With r2SCAN, we obtain for RbBe2BO3F2 (space group R32) (at 300 K) a median speed (heat carriers along the best direction) of 3.0 km/s and a median lifetime (heat carriers along the best direction) of 1.1 ps.

Calculations on ordered In0.5Ga1.5O3 (space group Cm) (at 300 K) with r2SCAN yield a median speed (heat carriers along the best direction) of 2.2 km/s and a median lifetime (heat carriers along the best direction) of 2.9 ps.

Calculations on AuS (space group C2/m) (at 600 K) with r²SCAN+rVV10 yield a median speed (heat carriers along the best direction) of 2.4 km/s and a median lifetime (heat carriers along the best direction) of 9.3 ps.

Calculations on CuVP2O8 (space group P2_1/m) (at 600 K) with r2SCAN yield a median speed (heat carriers along the best direction) of 2.7 km/s and a median lifetime (heat carriers along the best direction) of 7.7 ps.

Calculations on Fe2Se3O9 (space group P6_3/m) (at 600 K) with r²SCAN+U yield a median speed (heat carriers along the worst direction) of 1.4 km/s and a median lifetime (heat carriers along the worst direction) of 9.4 ps.

With r2SCAN, we obtain for LaAuOSe (space group Cmme) (at 300 K) a median speed (heat carriers along the best direction) of 1.5 km/s and a median lifetime (heat carriers along the best direction) of 5.4 ps.

With r²SCAN+U, we obtain for melilite-type V2CoK2O7 (at 300 K) a median speed (heat carriers) of 2.2 km/s.

Calculations on SrGeIrO6 (space group P-31c) (at 600 K) with r2SCAN yield a median speed (heat carriers along the best direction) of 2.2 km/s and a median lifetime (heat carriers along the best direction) of 5.1 ps.

With r²SCAN+rVV10, we obtain for Ge2Te3 (space group P-31m) (at 300 K) a median speed (heat carriers along the best direction) of 1.3 km/s and a median lifetime (heat carriers along the best direction) of 15 ps.

Calculations on Sc2Te3O9 (space group P6_3/m) (at 600 K) with r2SCAN yield a median speed (heat carriers along the best direction) of 1.9 km/s and a median lifetime (heat carriers along the best direction) of 3.3 ps.

With r2SCAN, we obtain for Al5O3N3 (space group Pmm2) (at 600 K) a median speed (heat carriers along the worst direction) of 2.7 km/s and a median lifetime (heat carriers along the worst direction) of 10 ps.

With r2SCAN, we obtain for AgTeO4 (space group P2_1/c) (at 600 K) a median speed (heat carriers along the worst direction) of 1.7 km/s and a median lifetime (heat carriers along the worst direction) of 8.5 ps.